With r²SCAN, we obtain for PdLiF₅ (C2/c, monoclinic) a density-of-states mass of conduction electrons of 4.8 m₀, an effective DOS Nc (T = 300 K) of 2.7e+20 cm⁻³, a CB1–CB2 separation of 1.75 eV, a hole effective mass mp* of 7.1 m₀, a valence-band density-of-states effective mass of 6.9 m₀ and an effective valence band density of states (300 K) of 4.6e+20 cm⁻³.